Computed values

| formula | symmetry | method | remark | result |
|---|---|---|---|---|
| Ce(CO3)F | P-62c | r2SCAN+U | - | upper limit of the phonon spectrum 1569 cm⁻¹; mean vibrational frequency 490 cm⁻¹; first-moment Debye temperature 940 K; largest gap in the vibrational density of states (VDOS) 304 cm⁻¹; ZPE 91.1 meV/atom; specific heat c<sub>v</sub> at 298 K 0.464 J g⁻¹ K⁻¹ |
| ordered W<sub>0.25</sub>Mo<sub>0.75</sub> | R-3m | r2SCAN meta-GGA | - | upper limit of the phonon spectrum 274 cm⁻¹; mean vibrational frequency 188 cm⁻¹; first-moment Debye temperature 360 K; largest gap in the vibrational density of states (VDOS) 0 cm⁻¹; ZPE 34.9 meV/atom; specific heat c<sub>v</sub> at 298 K 0.197 J g⁻¹ K⁻¹ |
| Ba2BeP2 | Ibam | r2SCAN+rVV10 | - | upper limit of the phonon spectrum 455 cm⁻¹; highest Γ-point LO phonon wavenumber 454 cm⁻¹; mean vibrational frequency 199 cm⁻¹; first-moment Debye temperature 382 K; largest gap in the vibrational density of states (VDOS) 89 cm⁻¹; ZPE 37.1 meV/atom |
| Nb<sub>3</sub>Se<sub>4</sub> | P6<sub>3</sub>/m | r2SCAN meta-GGA | - | upper limit of the phonon spectrum 296 cm⁻¹; mean vibrational frequency 179 cm⁻¹; first-moment Debye temperature 343 K; largest gap in the vibrational density of states (VDOS) 0 cm⁻¹; ZPE 33.2 meV/atom; specific heat c<sub>v</sub> at 298 K 0.274 J g⁻¹ K⁻¹ |
| BiRb<sub>3</sub>O<sub>3</sub> | P2<sub>1</sub>3 | r2SCAN meta-GGA | - | upper limit of the phonon spectrum 609 cm⁻¹; highest Γ-point LO phonon wavenumber 609 cm⁻¹; mean vibrational frequency 185 cm⁻¹; first-moment Debye temperature 355 K; largest gap in the vibrational density of states (VDOS) 217 cm⁻¹; ZPE 34.4 meV/atom |
| hafnium(IV) sulfide (HfS<sub>2</sub>) | R-3m | r2SCAN+rVV10 | - | upper limit of the phonon spectrum 340 cm⁻¹; mean vibrational frequency 214 cm⁻¹; first-moment Debye temperature 410 K; largest gap in the vibrational density of states (VDOS) 0 cm⁻¹; ZPE 39.8 meV/atom; specific heat c<sub>v</sub> at 298 K 0.278 J g⁻¹ K⁻¹ |
| 6H-perovskite Ir<sub>2</sub>ZnBa<sub>3</sub>O<sub>9</sub> | - | r2SCAN meta-GGA | may be too low, without LO-TO splitting | upper limit of the phonon spectrum 737 cm⁻¹ |
| Mg2PtSi | P63/mmc | r2SCAN meta-GGA | - | upper limit of the phonon spectrum 415 cm⁻¹; mean vibrational frequency 216 cm⁻¹; first-moment Debye temperature 414 K; largest gap in the vibrational density of states (VDOS) 0 cm⁻¹; ZPE 40.1 meV/atom; specific heat c<sub>v</sub> at 298 K 0.331 J g⁻¹ K⁻¹ |
| GaZn<sub>2</sub>AgTe<sub>4</sub> | I-42m | r2SCAN+rVV10 | - | upper limit of the phonon spectrum 220 cm⁻¹; highest Γ-point LO phonon wavenumber 220 cm⁻¹; mean vibrational frequency 123 cm⁻¹; first-moment Debye temperature 236 K; largest gap in the vibrational density of states (VDOS) 14 cm⁻¹; ZPE 22.9 meV/atom |
| Ga<sub>3</sub>Pt<sub>2</sub> | P-3m1 | r2SCAN meta-GGA | - | upper limit of the phonon spectrum 239 cm⁻¹; mean vibrational frequency 131 cm⁻¹; first-moment Debye temperature 252 K; largest gap in the vibrational density of states (VDOS) 26 cm⁻¹; ZPE 24.4 meV/atom; specific heat c<sub>v</sub> at 298 K 0.200 J g⁻¹ K⁻¹ |